Simulation summary

Formula; Symmetry; Case; Method; Remark; Result
ferroelectric lithium metaniobate; -; F_O; HSE06; further charges may be stable; "(0/+) defect level above the top of the valence band 4.32 eV; (0/+) defect level below the bottom of the conduction band 0.80 eV"
half-Heusler NbRuSb; -; Sn_Sb; r2SCAN with HSE06 band edges; -; "(−/0) defect level above the top of the valence band 0.01 eV; (−/0) defect level below the bottom of the conduction band 1.01 eV"
zirconium titanate (ZrTiO4); P2/c, #13; V_O, 4g (0.24, 0.08, 0.59); HSE06; further charges may be stable; "(+/2+) defect level above the top of the valence band 3.74 eV; (+/2+) defect level below the bottom of the conduction band 1.01 eV; (0/+) defect level above the top of the valence band 4.18 eV; (0/+) defect level below the bottom of the conduction band 0.57 eV"
Ba3MgSb2O9; P63/mmc; Ba vacancy, site 4f at 1/3 2/3 0.09; r2SCAN with HSE06 band edges; -; "(2−/−) defect level above the top of the valence band 1.14 eV; (2−/−) defect level below the bottom of the conduction band 3.68 eV"
Ca2ZrTiSi2O10; P-1, #2; Al_Zr; HSE06; -; "(0/+) defect level above the top of the valence band 1.27 eV; (0/+) defect level below the bottom of the conduction band 3.75 eV; (−/0) defect level above the top of the valence band 1.36 eV; (−/0) defect level below the bottom of the conduction band 3.65 eV"
ZnSn2O5; Cmcm; Sb on Sn's site; HSE06; -; "(0/+) defect level above the top of the valence band 2.72 eV; (0/+) defect level below the bottom of the conduction band 0.02 eV"
Al4SiO8; C2/m, #12; Al_i; HSE06; further charges may be stable; "(+/3+) defect level above the top of the valence band 4.21 eV; (+/3+) defect level below the bottom of the conduction band 2.42 eV; (0/+) defect level above the top of the valence band 6.55 eV; (0/+) defect level below the bottom of the conduction band 0.08 eV"
zircon-type bismuth vanadium tetraoxide; -; native vanadium interstitial; r2SCAN with HSE06 band edges; further charges may be stable; (+/2+) defect level above the top of the valence band 3.21 eV
hexagonal rubidium magnesium trifluoride; -; V_F, site multiplicity 6, Wyckoff letter h, frac. coords 0.52 0.04 0.25; DD-RSH-CAM; further charges may be stable; "(0/+) defect level above the top of the valence band 10.36 eV; (0/+) defect level below the bottom of the conduction band 3.23 eV; (−/0) defect level above the top of the valence band 11.91 eV; (−/0) defect level below the bottom of the conduction band 1.69 eV"
AuInS; P21/c; interstitial H; r2SCAN with HSE06 band edges; further charges may be stable; "(−/+) defect level above the top of the valence band 1.27 eV; (−/+) defect level below the bottom of the conduction band 0.12 eV"
alpha-germanium(II) telluride; -; Ge_Te; HSE06; further charges may be stable; "(−/0) defect level above the top of the valence band 0.00 eV; (−/0) defect level below the bottom of the conduction band 0.73 eV; (2−/−) defect level above the top of the valence band 0.00 eV; (2−/−) defect level below the bottom of the conduction band 0.73 eV"
BaHgSe2; Pmc21, #26; La_Ba, site at 0 0.1 0, multiplicity 2, Wyckoff letter a; r2SCAN+rVV10 with HSE06 band edges; further charges may be stable; "(0/+) defect level above the top of the valence band 1.54 eV; (0/+) defect level below the bottom of the conduction band 0.02 eV"
Aurivillius-phase strontium bismuth tantalum oxide; Cmc21, #36; tantalum-site vanadium; r2SCAN with HSE06 band edges; further charges may be stable; "(0/2+) defect level above the top of the valence band 0.89 eV; (0/2+) defect level below the bottom of the conduction band 2.86 eV; (−/0) defect level above the top of the valence band 2.39 eV; (−/0) defect level below the bottom of the conduction band 1.36 eV; (2−/−) defect level above the top of the valence band 3.18 eV; (2−/−) defect level below the bottom of the conduction band 0.57 eV"
Pb5ZrTi4O15; Cmm2; Bi on Pb's site, site 4e at 0 0.2 -0.01; r2SCAN with HSE06 band edges; further charges may be stable; "(0/+) defect level above the top of the valence band 3.00 eV; (0/+) defect level below the bottom of the conduction band 0.21 eV"
Hf3Ni4Bi4; I-42m; N on Bi's site, site 4c at 0 0.5 0; r2SCAN with HSE06 band edges; further charges may be stable; "(2−/−) defect level above the top of the valence band 0.17 eV; (2−/−) defect level below the bottom of the conduction band 0.39 eV"
hafnium zirconate (HfZrO4); Pc, #7; Al_Zr-W_Hf associate, chemically ordered alloy; HSE06; -; "(+/2+) defect level above the top of the valence band 0.74 eV; (+/2+) defect level below the bottom of the conduction band 4.84 eV; (0/+) defect level above the top of the valence band 3.35 eV; (0/+) defect level below the bottom of the conduction band 2.23 eV; (−/0) defect level above the top of the valence band 3.75 eV; (−/0) defect level below the bottom of the conduction band 1.84 eV"
AgInGeTe4; I-4; Te vacancy; r2SCAN+rVV10 with HSE06 band edges; -; "(0/2+) defect level above the top of the valence band 0.08 eV; (0/2+) defect level below the bottom of the conduction band 1.27 eV; (−/0) defect level above the top of the valence band 0.79 eV; (−/0) defect level below the bottom of the conduction band 0.55 eV; (2−/−) defect level above the top of the valence band 0.90 eV; (2−/−) defect level below the bottom of the conduction band 0.44 eV"
KNaNdTaO5; P4/nmm, #129; Ti_Ta; HSE06; 4f levels left out; "(−/+) defect level above the top of the valence band 1.15 eV; (−/+) defect level below the bottom of the conduction band 3.82 eV"
zinc blende boron nitride; -; C_B-H_i associate; r2SCAN; -; "(+/2+) defect level above the top of the valence band 0.83 eV; (0/+) defect level above the top of the valence band 2.09 eV; (2−/0) defect level above the top of the valence band 4.97 eV"
NdBi2O4Br; P4/mmm, #123; H_i; HSE06; 4f levels left out; "(0/+) defect level above the top of the valence band 2.14 eV; (0/+) defect level below the bottom of the conduction band 0.00 eV"
wurtzite gallium mononitride; P63mc, #186; Cd_Ga-F_N associate; HSE06; -; "(−/+) defect level above the top of the valence band 3.08 eV; (−/+) defect level below the bottom of the conduction band 0.12 eV"
ZnSe2O5; Pbcn; Al on Zn's site; HSE06; -; "(−/+) defect level above the top of the valence band 3.04 eV; (−/+) defect level below the bottom of the conduction band 1.36 eV"
Bi3O2S3; I4/mmm, #139; H_i; r2SCAN+rVV10 with HSE06 band edges; -; "(0/+) defect level above the top of the valence band 0.84 eV; (0/+) defect level below the bottom of the conduction band 0.00 eV"
Ag2CdSiSe3S; Cm, #8; H_i; r2SCAN+rVV10 with HSE06 band edges; -; "(−/+) defect level above the top of the valence band 1.04 eV; (−/+) defect level below the bottom of the conduction band 0.48 eV"
BaZn3Sn4O12; Im-3, #204; H_i; r2SCAN with HSE06 band edges; -; "(0/+) defect level above the top of the valence band 2.95 eV; (0/+) defect level below the bottom of the conduction band 0.01 eV"
half-Heusler TiPtGe; F-43m, #216; N_Ge; HSE06; -; "(0/+) defect level above the top of the valence band 0.14 eV; (0/+) defect level below the bottom of the conduction band 1.49 eV; (−/0) defect level above the top of the valence band 0.67 eV; (−/0) defect level below the bottom of the conduction band 0.96 eV; (2−/−) defect level above the top of the valence band 0.77 eV; (2−/−) defect level below the bottom of the conduction band 0.86 eV"
NbOF3; Cmcm; F vacancy, site 8g at 0.22 0.29 0.25; r2SCAN+rVV10 with HSE06 band edges; further charges may be stable; (0/+) defect level above the top of the valence band 3.78 eV
Ag5SbS4; Cmc21; interstitial H; HSE06; -; "(−/+) defect level above the top of the valence band 1.28 eV; (−/+) defect level below the bottom of the conduction band 0.28 eV"
PdSeO3; P21/m; interstitial Pd; HSE06; -; "(0/+) defect level above the top of the valence band 1.25 eV; (0/+) defect level below the bottom of the conduction band 1.59 eV"
BaTe2; I4/mcm; interstitial H; HSE06; further charges may be stable; "(−/+) defect level above the top of the valence band 0.35 eV; (−/+) defect level below the bottom of the conduction band 0.77 eV"
PbSb2O6-type calcium metaantimonate; -; Tm_Ca; HSE06; "further charges may be stable; 4f levels left out"; "(0/+) defect level above the top of the valence band 4.71 eV; (0/+) defect level below the bottom of the conduction band 0.07 eV"
Mg3ZnO4; P-43m, #215; Al_Mg; DD-RSH-CAM; further charges may be stable; "(0/+) defect level above the top of the valence band 6.37 eV; (0/+) defect level below the bottom of the conduction band 0.12 eV"